First-principles data

Ti₂NiB₂ [Cmmm, no. 65] was studied in r2SCAN+rVV10, where its hyperbolic bandwidth equals 0.00 eV, its C* value in CIELAB colour space equals 1, its lightness in CIE L*a*b* colour space equals 76, its redness (a*) equals -1, its b* (yellowness/blueness) equals -1 and its minimum ħω_p over polarizations equals 2.65 eV.
Ca₃IrSi₃ [Cmcm, no. 63] was studied in r2SCAN meta-GGA, where its hyperbolic bandwidth equals 0.03 eV, its C* value in CIELAB colour space equals 4, its lightness in CIE L*a*b* colour space equals 73, its redness (a*) equals -3, its b* (yellowness/blueness) equals 3 and its minimum ħω_p over polarizations equals 1.54 eV.